First-principles data

tetragonal lithium amide / r2SCAN+rVV10 / total spin moment: 0.00 μB per formula unit
BaOsCl6 in R-3m / r2SCAN+rVV10 / magnetic moment: 0.00 μB/formula unit
KTeSe in I-42d / DFT-r2SCAN / total magnetic moment: 0.00 μB per formula unit
Bi2NiO6 in P42/mnm / HSEsol / total magnetic moment per formula unit: 0.00 μB
CuHgGaTe3 in Cm / r2SCAN+rVV10 / total magnetization per formula unit: 0.00 Bohr magnetons
Y5Pb3 in P63/mcm / r2SCAN+D3 / magnetic moment: 0.27 μB per formula unit
FeCuGa2 in P4/mmm / v2-sregTM (remark: another spin order may be lower) / net magnetic moment: 1.45 μB per formula unit
SbTe in Fm-3m / r2SCAN+rVV10 / magnetic moment per formula unit: 0.00 μB